Q: What does r2SCAN+U+rVV10 give for NiHfCl6 [P-31c]?
A: The Néel point is 4.1 K, the mean-field transition temperature TMF is 4.8 K, the Curie-Weiss temperature θCW is -1.5 K and the spin-wave bandwidth is 1.5 meV.

Task: estimate the r²SCAN result for CsBeCrS3 [Cmcm].
Answer: Néel point 46 K, mean-field transition temperature TMF 126 K, Curie-Weiss temperature θCW 75 K, spin-wave bandwidth 39 meV and largest spin-wave velocity 5.3 km/s

Task: estimate the r²SCAN result for Mg6ZnFeO8 [Cmmm].
Answer: Néel point 149 K, mean-field transition temperature TMF 306 K, Curie-Weiss temperature θCW -295 K, spin-wave bandwidth 42 meV, largest spin-wave velocity 19 km/s and minimum magnon velocity v_min 3.0 km/s

Task: estimate the r²SCAN result for K2CrTe3O12 [C2/m].
Answer: Néel point 15 K, mean-field transition temperature TMF 21 K, Curie-Weiss temperature θCW 9.1 K, spin-wave bandwidth 9.9 meV, largest spin-wave velocity 2.7 km/s and minimum magnon velocity v_min 1.2 km/s

Task: estimate the r²SCAN result for TaCo2Ru [P4/mmm] (remark: With all its spins parallel, the crystal lies 63 meV per spin above this order in r2SCAN, which is far less than in the model. So its spins don't follow the model, and none of these values can be relied on).
Answer: Néel point 453 K, mean-field transition temperature TMF 657 K, Curie-Weiss temperature θCW -673 K, spin-wave bandwidth 321 meV and largest spin-wave velocity 74 km/s

Q: What does r²SCAN give for Sr2CuO2I2 [I4/mmm]?
A: The Néel point is 185 K, the mean-field transition temperature TMF is 381 K, the Curie-Weiss temperature θCW is -263 K, the spin-wave bandwidth is 433 meV and the largest spin-wave velocity is 140 km/s.

Q: What does r2SCAN+U give for ZnVO3 [Pnma]?
A: The Néel point is 86 K, the mean-field transition temperature TMF is 127 K, the Curie-Weiss temperature θCW is 33 K, the spin-wave bandwidth is 110 meV, the largest spin-wave velocity is 14 km/s and the minimum magnon velocity v_min is 11 km/s.

Q: What does r²SCAN give for La2Mg4FeRh [Amm2]?
A: The Néel point is 320 K, the mean-field transition temperature TMF is 483 K, the Curie-Weiss temperature θCW is 414 K, the spin-wave bandwidth is 168 meV and the largest spin-wave velocity is 20 km/s.

Task: estimate the r2SCAN+rVV10 result for RbGd2CuTe4 [Cmcm].
Answer: Néel point 10 K, mean-field transition temperature TMF 15 K, Curie-Weiss temperature θCW -18 K, spin-wave bandwidth 1.2 meV, largest spin-wave velocity 0.60 km/s and minimum magnon velocity v_min 0.32 km/s

Task: estimate the r²SCAN result for V5Ga3 [I4/mcm].
Answer: Néel point 612 K, mean-field transition temperature TMF 983 K and Curie-Weiss temperature θCW -1450 K

Q: What does r2SCAN+U give for BaMnF4 [I41/amd]?
A: The Néel point is 1.1 K, the mean-field transition temperature TMF is 1.5 K, the Curie-Weiss temperature θCW is -1.6 K, the spin-wave bandwidth is 0.16 meV, the largest spin-wave velocity is 0.080 km/s and the minimum magnon velocity v_min is 0.06 km/s.
As measured, BaMnF4 (Cmc21) has a Néel temperature of 25 K (approximate value) and a Curie-Weiss temperature of -40 K.

Task: estimate the r2SCAN+U result for Na3Fe2SbO6 [C2/m].
Answer: Néel point 9.0 K, mean-field transition temperature TMF 27 K, Curie-Weiss temperature θCW 12 K, spin-wave bandwidth 5.8 meV, largest spin-wave velocity 0.64 km/s and minimum magnon velocity v_min 0.12 km/s

Q: What does r2SCAN+rVV10 give for C10H6Cu3N16O4 [P2_1/c]?
A: The Néel point is 8.8 K, the mean-field transition temperature TMF is 47 K, the Curie-Weiss temperature θCW is -9.9 K, the spin-wave bandwidth is 35 meV and the largest spin-wave velocity is 9.5 km/s.

Q: What does r²SCAN give for Sr2MnZrS5 [Cmc2_1]?
A: The Néel point is 44 K, the mean-field transition temperature TMF is 233 K, the Curie-Weiss temperature θCW is -236 K, the spin-wave bandwidth is 25 meV and the largest spin-wave velocity is 15 km/s.

Q: What does r2SCAN+rVV10 give for C10H14Cl2CoN2O2 [P-1]?
A: The Néel point is 3.9 K, the mean-field transition temperature TMF is 7.4 K, the Curie-Weiss temperature θCW is -7.8 K, the spin-wave bandwidth is 1.3 meV, the largest spin-wave velocity is 1.0 km/s and the minimum magnon velocity v_min is 0.17 km/s.

Task: estimate the r2SCAN+U result for double perovskite Ba2MnWO6 [Fm-3m].
Answer: Néel point 8.9 K, mean-field transition temperature TMF 16 K, Curie-Weiss temperature θCW -51 K and spin-wave bandwidth 3.4 meV
As measured, Ba2MnWO6 (Fm-3m) has a Néel temperature of 9 K (double perovskite) and a Curie-Weiss temperature of -64 K (double perovskite).